{"compound": "CsKPdH4", "space_group": "#119", "method": "DFT (PBEsol)", "unit cell volume (14 atoms) [Å³]": 299.3}